DFT results

formula  space group  functional  remark  result
TaTiNb16  C2/m  MACE-MPA-0 (machine-learned potential)  -  unit cell volume 655.5 Å³; number of formula units Z 2
Rb5PSe4F2  No. 38  r2SCAN+rVV10  -  cell volume (24 atoms) 786.5 Å³
B2 MgRh  -  BLYP  -  unit cell volume 31.78 Å³; number of formula units Z 1
lithium indium oxide  No. 166  PBE+D3(BJ)  -  unit-cell volume (hexagonal axes) 133.2 Å³; number of formula units Z 3; volume per atom 11.10 Å³
WAl2  Cmcm  MS-B86bl  -  volume of the unit cell (Z = 4) 181.3 Å³
TiMo3B4  No. 25  PBEsol  -  conventional cell volume 80.99 Å³; number of atoms in the cell 8
Hf2TaV3C4  No. 5  PBEsol  doubtful: it relaxed to a cell whose proportions differ from the given one's by over 8%  volume of the conventional unit cell (20 atoms) 245.5 Å³
Mg2SnS3O  No. 8  r2SCAN+D3(BJ)  -  unit cell volume 294.0 Å³; number of atoms in the cell 14; volume per atom 21.00 Å³
Li3NpS4  Fmmm  MACE-MPA-0 (machine-learned potential)  -  cell volume 1196 Å³; number of atoms in the cell 64
Y2Pt4MgGa  No. 164  PET-OMat-S (machine-learned potential)  -  unit cell volume (8 atoms) 154.9 Å³
Hf4PtAg  No. 123  r2SCAN  -  cell volume V 119.5 Å³; number of formula units Z 1
uranyl metavanadate  No. 59  r2SCAN  -  unit cell volume (44 atoms) 566.7 Å³